Calculated properties

DFT-r2SCAN predicts that LiZn5Ti12O30 in Cm has a unit cell volume (96 atoms) of 1097 Å³.
DFT-PBEsol predicts that FeRuAg2O8 in I-4 has a unit cell volume (Z = 2) of 284.9 Å³.
PET-MAD-S 1.6 (machine-learned potential) gives Ti8C3N2 in C2/m a unit cell volume (Z = 2) of 314.0 Å³ and a volume per atom of 12.08 Å³.
r2SCAN+rVV10 gives Rb2Y2USe6 in C2/m a unit cell volume of 720.7 Å³ and a number of atoms in the cell of 22.
DFT-r2SCAN gives C40 titanium disilicide in P6_222 a unit cell volume (9 atoms) of 125.8 Å³.
DFT-PBEsol predicts that MnGa2Al6 in P-62c has a unit cell volume of 275.6 Å³ and a number of formula units Z of 2.
PET-OMat-S (machine-learned potential) predicts that AgAl7 in P4/mmm has a unit cell volume of 133.5 Å³ and a number of formula units Z of 1.
r2SCAN+rVV10 predicts that LiTa2O5(OH) in Pmn2_1 has a unit cell volume of 210.0 Å³ and a number of formula units Z of 2.
PET-MAD-S 1.6 (machine-learned potential) gives ordered Ge0.5Si4.5C in Pmm2 a unit cell volume of 197.7 Å³ and a number of atoms in the cell of 12.
DFT-PBEsol predicts that BaSr2Sn3O9 in P-3m1 has a unit cell volume of 204.5 Å³, a number of atoms in the cell of 15 and a volume per atom of 13.63 Å³.
DFT-PBEsol predicts that HfSiC2 in P63mc has a unit cell volume (8 atoms) of 103.5 Å³.
GFN1-xTB (tight binding) predicts that Al4NP3 in Amm2 has a unit cell volume (16 atoms) of 309.7 Å³ and a volume per atom of 19.35 Å³.
DFT-PBEsol gives KCrTe2 in R-3m a unit cell volume (hexagonal axes, 12 atoms) of 339.5 Å³ and a volume per atom of 28.29 Å³.
DFT-PBEsol gives Hg2Ge2PAs3 in C2 a unit cell volume of 781.4 Å³ and a number of formula units Z of 4.
DFT-PBEsol predicts that HfZrTa4Mo2C6 in Pm has a unit cell volume of 171.0 Å³, a number of atoms in the cell of 14 and a volume per atom of 12.21 Å³.
revTPSS predicts that SnGeO4 in F222 has a unit cell volume of 297.4 Å³, a number of formula units Z of 4 and a volume per atom of 12.39 Å³.
r2SCAN+rVV10 predicts that Gd8CrTe13Cl in Cmc21 has a unit cell volume (92 atoms) of 2656 Å³.
DFT-PBEsol gives SrCaO2 in R-3m a unit cell volume (hexagonal axes) of 182.8 Å³ and a number of formula units Z of 3.
r2SCAN+SOC predicts that Ga2AlBAs4 in P3m1 has a unit cell volume of 164.3 Å³ and a number of formula units Z of 1.
DFT-r2SCAN gives Co2Rh5Ir3 in C2/m a unit cell volume of 268.6 Å³, a number of atoms in the cell of 20 and a volume per atom of 13.43 Å³.
DFT-r2SCAN predicts that CuPt-ordered In2PAs in R3m has a unit cell volume (hexagonal axes) of 325.0 Å³ and a number of formula units Z of 3.
r2SCAN+rVV10 predicts that LiYbCu2P2 in P-3m1 has a unit cell volume of 87.32 Å³ and a number of formula units Z of 1.
r2SCANh predicts that NiThS2 in P2_1/c has a unit cell volume of 303.2 Å³, a number of formula units Z of 4 and a volume per atom of 18.95 Å³.
DFT-r2SCAN predicts that RhSnS in P2_1/c has a unit cell volume (Z = 4) of 225.2 Å³.